r2SCAN-L run on tetragonal Pd₅LaCaP₂ (#123) finished: density of states within about 0.4 eV of the Fermi level = 0.256 states/eV per atom
GAM run on cubic Cu₃V₄LuO₁₂ (#204) finished: density of states within about 0.4 eV of the Fermi level = 0.367 states/eV per atom, spin polarisation near the Fermi level = 77.17 %, largest spin moment on one atom = 0.957 μB
r2SCAN+SOC run on hexagonal Sn₃La₅Cl (#193) finished: density of states within about 0.4 eV of the Fermi level = 0.745 states/eV per atom
r2SCAN+D3(BJ)-ATM run on rhombohedral GaRuSr₂ (#160), Al_Ga defect, 14.3% Al doping finished: density of states within about 0.4 eV of the Fermi level = 0.651 states/eV per atom
GGA-PBEsol run on cubic Au₃Rh (#221) finished: density of states within about 0.4 eV of the Fermi level = 0.996 states/eV per atom, shear modulus (Hill average) = 33.37 GPa, Young's modulus (Hill average) = 94.82 GPa, highest zone-centre vibration of the computed cell = 183.2 cm⁻¹, energy of mixing from Au and Rh in the Fm-3m structure = 156.5 meV/atom, Poisson's ratio (Hill average) = 0.421
GGA-PBEsol run on orthorhombic Cu₄BaSe₃ (#63) finished: density of states within about 0.4 eV of the Fermi level = 0.086 states/eV per atom
HISS run on monoclinic Al₁₀Cu₂Pt₃ (#12) (remark: doubtful) finished: density of states within about 0.4 eV of the Fermi level = 0.304 states/eV per atom
rVV10 run on monoclinic TiTeSe (#8) finished: density of states within about 0.4 eV of the Fermi level = 0.500 states/eV per atom, highest zone-centre vibration of the computed cell = 266.5 cm⁻¹, energy of mixing from TiTe2 and TiSe2 in the P-3m1 structure = 7.955 meV/atom
r²SCAN run on PdSnF6 (R-3), V substituting for Sn, 1 in 4 (remark: doubtful) finished: density of states within about 0.4 eV of the Fermi level = 0.088 states/eV per atom, spin polarisation near the Fermi level = -99.93 %, largest spin moment on one atom = 1.542 μB
r2SCAN+rVV10 run on orthorhombic Al₂Ni (#58), in the NiSi₂ lattice finished: density of states within about 0.4 eV of the Fermi level = 0.457 states/eV per atom
rev-vdW-DF2 run on Mo2WPt6Cu3 (Cmmm) finished: density of states within about 0.4 eV of the Fermi level = 0.563 states/eV per atom
r²SCAN run on La2AuZnSi2 (P-6m2), Y substituting for La, 1 in 8 finished: density of states within about 0.4 eV of the Fermi level = 0.595 states/eV per atom